Calculated properties

Sr2Ag2ZrS5 (space group C2/m); r2SCAN; electron effective mass along b 0.26 m_e; electron effective mass at 10° from the a axis 0.87 m_e; electron m* at 10° relative to the a–b plane normal 4.1 m_e